DFT results

Sc$_{4}$Ru$_{7}$Ge$_{6}$ (Im-3m, #229) / r2SCAN meta-GGA / lowest principal value of ρ$_{e}$-ph at 300 K from r2SCAN with any correction for spin-orbit interaction 94.95 μΩ-cm
Ti$_{4}$ON$_{3}$ (Pm-3m, #221) / r2SCAN meta-GGA / lowest principal value of ρ$_{e}$-ph at 300 K from r2SCAN with any correction for spin-orbit interaction 27.25 μΩ-cm
Pd$_{6}$Cd$_{2}$B (Fm-3m, #225) / r2SCAN meta-GGA / lowest principal value of ρ$_{e}$-ph at 300 K from r2SCAN with any correction for spin-orbit interaction 6.34 μΩ-cm
ScNbB$_{4}$ (Immm, #71), spin-orbit: if heavy / r2SCAN meta-GGA / lowest principal value of ρ$_{e}$-ph at 300 K from r2SCAN with any correction for spin-orbit interaction 7.61 μΩ-cm / resistivity anisotropy ρ$_{max}$/ρ$_{min}$ (r2SCAN, with any spin-orbit correction) 1.10 / phonon-limited resistivity at 77 K from the Ziman formula (r2SCAN, including any spin-orbit correction) 0.41 μΩ-cm / relative increase in electron-phonon resistivity with temperature at 300 K in r²SCAN (spin-orbit correction included, if any) 0.511 % per K / r2SCAN Drude scattering time τ of electrons at 300 K, including any SOC correction 34.1 fs / plasma frequency (r2SCAN, with any SOC correction) 4.24 eV